Calculated properties

alpha-MoO3 (Pnma), interstitial molybdenum (Mo_i) by DFT-HSE06 -> (+6/+5) thermodynamic transition level above the valence band edge 1.38 eV, (+6/+5) thermodynamic transition level below the conduction band edge 2.17 eV, (+1/0) thermodynamic transition level above the valence band edge 2.90 eV, (+1/0) thermodynamic transition level below the conduction band edge 0.64 eV
monoclinic FeSb5Ti10 (C2), neutral titanium vacancy (VTi) (15-fold site), 32-atom supercell, elemental reference states by r²SCAN+rVV10 (remark: doubtful: it includes the strain energy of another functional's geometry) -> formation energy E_f 1.98 eV
triclinic C8H9NO6 (P-1) by r²SCAN+rVV10 -> average Bader volume of C 8.0 Å³, average Bader volume of H 4.0 Å³, average Bader volume of O 16.2 Å³, average Bader volume of N 13.8 Å³
rhombohedral Au4CaMgSn2 (R-3m) by DFT-r2SCAN -> ωp 5.04 eV, RMS Fermi velocity 8.16 ×10⁵ m/s, interconnect figure of merit ρλ 16.4 ×10⁻¹⁶ Ω m², lowest free-carrier plasma energy 4.57 eV, largest intraband plasma frequency 5.26 eV, product of resistivity and electron mean free path along the most favourable axis 15.1 ×10⁻¹⁶ Ω m²
monoclinic FeLi5Ni4O10 (C2/m) by r²SCAN+U -> n-type DOS effective mass 1.6 m_e, effective density of states at the conduction band edge at 300 K 5e+19 per cm³, gap to the next-higher conduction band in the same spin channel 0.06 eV, spin splitting between the conduction band edges 0.91 eV, hole effective mass 1.5 m_e, hole DOS mass mdh 1.7 m_e
monoclinic Ag2Au5Cu2 (C2/m) by DFT-r2SCAN -> Cu-site Vzz -0.84 ×10²¹ V/m², quadrupole asymmetry parameter for copper 0.73, absolute value of the nuclear quadrupole coupling constant of copper 4.47 MHz, max. NQR freq. (Cu) 2.43 MHz, Ag-site Vzz -1.51 ×10²¹ V/m², quadrupole asymmetry parameter for silver 0.79
tetragonal AlCaNiSi2 (I-4m2) by DFT-r2SCAN -> ε′(633 nm) 6.6, imaginary part of the dielectric function at 633 nm 16
tetragonal Ge3Si (P-4m2), germanium 3d5/2 core state by DFT-HSE06 -> binding energy EB (E_VBM = 0) 28.84 eV
distorted infinite-layer CaFeO2 by DFT-HSE06 -> theoretical VBM–CBM gap 2.81 eV
orthorhombic GaOSc3 (Pmmm) by DFT-PBEsol -> longitudinal acoustic velocity (polycrystalline average) 5.898 km s⁻¹, isotropic aggregate VS 3.075 km s⁻¹, θD from the mean sound velocity 403.6 K
ZnWN2 (R3m), temperature: 300 by DFT-r2SCAN (remark: without scattering by electrons) -> lattice thermal conductivity along the most conductive direction at 300 K (BTE, r2SCAN) 25.41 W m⁻¹ K⁻¹, Tr(κL)/3 of the isotopically pure material at 300 K (BTE, r2SCAN functional) 21.72 W m⁻¹ K⁻¹, r2SCAN phonon thermal conductivity in the a direction at 300 K from Boltzmann transport theory 25.41 W m⁻¹ K⁻¹, lattice contribution to the thermal conductivity along b at 300 K (Boltzmann transport, r2SCAN meta-GGA) 25.41 W m⁻¹ K⁻¹, κL along c at 300 K (r2SCAN-BTE) 11.66 W m⁻¹ K⁻¹
Ba2GaHP4O14 (P-1), holes by r²SCAN+SOC -> 300 K Seebeck coefficient when doped to 1e+18 carriers per cubic centimeter 714 μV/K, 300 K Seebeck coefficient when doped to 1e+19 carriers per cubic centimeter 516 μV/K, 300 K Seebeck coefficient when doped to 1e+20 carriers per cubic centimeter 318 μV/K, 300 K Seebeck coefficient when doped to 1e+21 carriers per cubic centimeter 128 μV/K
Sr6InGa2 (Immm) by DFT-r2SCAN -> enthalpy of formation -0.35 eV/atom
RhTi2Se6 (C2/m) by r²SCAN+rVV10 -> unscreened free-electron (Drude) plasma energy 2.22 eV, minimum principal-axis bare plasma energy ħω_p,min 0.62 eV, lowest bulk plasmon energy 20.26 eV, fraction of incident sunlight absorbed by an opaque specimen 60 %, visible light transmittance of a 10 nm film 34 %, spectral width of the hyperbolic regime 0.36 eV
tetragonal Mg2SnY (P4/mmm) by DFT-r2SCAN -> G 44.0 GPa, elastic modulus 105 GPa, Poisson coefficient 0.19, mass per unit volume 4.45 g/cm³, K 55.4 GPa, universal anisotropy index A^U 0.30
tetragonal CIr2Mn4Zn2 (P4/mmm) by DFT-r2SCAN -> mass per unit volume 10.64 g/cm³, decomposition energy (negative if stable) 101 meV per atom, cohesive energy (E_coh) 4.38 eV/atom, Fermi-level density of states 0.50 per eV per atom
tetragonal BMn2 by PBEsol+DMFT at 600 K with a fixed double counting -> share of the density of states projected onto magnetic ions at the poorer gap edge in dynamical mean-field theory (0 if there is no gap or a wide band sets it) 0.00 %
delafossite AgAlO2 (R-3m), O vacancy by DD-RSH-CAM (remark: further charges may be stable) -> (+2/+1) thermodynamic transition level above the valence band edge 1.56 eV, (+2/+1) thermodynamic transition level below the conduction band edge 1.93 eV, (+1/0) thermodynamic transition level above the valence band edge 2.21 eV, (+1/0) thermodynamic transition level below the conduction band edge 1.28 eV
orthorhombic Co3Fe2Pt3 (Pmmm) by DFT-r2SCAN -> partial DOS of Fe 3d states at EF per eV and Fe atom 0.31, partial DOS of Co 3d states at EF per eV and Co atom 0.58, partial DOS of Pt 5d states at EF per eV and Pt atom 0.21
orthorhombic C6H3ClN2O4 (P2_12_12_1) by DFT-HSE06 -> theoretical direct gap Eg^dir 3.48 eV, theoretical band gap with SOC 3.30 eV
half-Heusler NbRhSn by r²SCAN+SOC (remark: The undoped crystal's own electrons and holes change the coefficient by 10 μV/K or more up to 10¹⁹ per cm³ at 900 K, and the second set's often at heavier doping and lower temperature too. Those values hang on the gap, and on giving electrons and holes the same relaxation time. HSE06 gives these bands a gap of 1.28 eV) -> intrinsic carrier density at 600 K 2.4e+16 per cm³, intrinsic carrier density at 900 K 9.9e+17 per cm³
cubic CaIn3Pt2 (Pn-3m) by DFT-r2SCAN -> Ca–Pt nearest-neighbor distance 2.83 Å, Pt–In nearest-neighbor distance 2.83 Å
tetragonal GeNi6Sb (P4/mmm) by DFT-r2SCAN -> product of resistivity and electron mean free path along the least favourable axis 21.3 ×10⁻¹⁶ Ω m²
Sc35Al12N25 (C2/m) by DFT-r2SCAN -> net magnetization 0.00 μ_B/atom
PbSnTe2 (Amm2) by DFT (LDA) -> volume 30.9 A^3/atom
Fe2PdSi2 (C2/m) by DFT-r2SCAN -> mass per unit volume 6.74 g/cm³, decomposition energy (negative if stable) 245 meV per atom, cohesive energy (E_coh) 4.69 eV/atom
triclinic C12H12F4O8Zn (P-1), mobile holes (h⁺) by HSE06+SOC (remark: The holes are so heavy that they may hop rather than move in bands, which the calculation assumes) -> 300 K Seebeck coefficient when doped to 1e+18 carriers per cubic centimeter 730 μV/K, 300 K Seebeck coefficient when doped to 1e+19 carriers per cubic centimeter 532 μV/K, 300 K Seebeck coefficient when doped to 1e+20 carriers per cubic centimeter 332 μV/K, 300 K Seebeck coefficient when doped to 1e+21 carriers per cubic centimeter 122 μV/K
F-43m AlP(100) with an Im-3m Li(100) overlayer by r²SCAN+rVV10 with HSE06 band edges (remark: this method failed a lab check: a barrier's change between two metals on one substrate) -> Schottky barrier height for electrons 0.346 eV, Schottky barrier height for holes 1.92 eV
monoclinic Ba2In2LaSb4 (C2/m) by r²SCAN+rVV10 -> absolute value of the nuclear quadrupole coupling constant of lanthanum 34.6 MHz, max. NQR freq. (La) 7.37 MHz, In-site Vzz -7.11 ×10²¹ V/m², quadrupole asymmetry parameter for indium 0.81, absolute value of the nuclear quadrupole coupling constant of indium 133 MHz, max. NQR freq. (In) 20.9 MHz
F-43m GaAs(110) on P4mm BaTiO3(100), fit 4 by r²SCAN+rVV10 with HSE06 band edges -> VBO (GaAs − BaTiO3) 2.38 eV, CBO (GaAs − BaTiO3) 0.400 eV
La2BiO2 (Ibam), temperature: 300, bands: hse06, doping: 20 by Boltzmann transport at a constant relaxation time (r²SCAN's bands fitted to HSE06's, with spin-orbit coupling) -> constant-relaxation-time thermoelectric power for 10²⁰ holes/cm³ at 300 K 166 μV/K, hole m*_cond at p = 10²⁰ cm⁻³ and 300 K 0.21 m_e, Fermi surface complexity factor at 300 K for a hole concentration of 10²⁰ cm⁻³ 19.2, power factor S²σ at optimal hole doping at 300 K for a relaxation time of 10 fs 36.7 μW/(cm K²), p-type PF_max (best axis, 300 K, τ = 10 fs) 62.2 μW/(cm K²), ratio of the maximum p-type power factor along the best axis to the worst-axis power factor at the same carrier concentration and 300 K 655.7
tetragonal GeNi2Rh2Si (P4mm) by DFT-r2SCAN -> σ_abs/V for a small spherical nanoparticle in water at λ = 400–700 nm 14 μm²/μm³, σ_abs/V for a small spherical nanoparticle in water at λ = 700–1350 nm 6.5 μm²/μm³